Li₈O₆V (space group R3̄, #148) by GGA-PBE → total magnetic moment 1.00 μB per formula unit
Ti2Fe3BiSb (space group Fd-3m) by GGA-PBEsol → total magnetic moment per formula unit 0.00 μB
F₈NiRu (space group C2/m, #12) by r2SCAN meta-GGA (remark: the magnetic order is undecided) → net magnetic moment 0.00 μB/formula unit
B₂La₃Mn₄Ni₉ (space group P6/mmm, #191) by GGA-PBE (remark: another spin order may be lower) → magnetic moment 14.96 μB per formula unit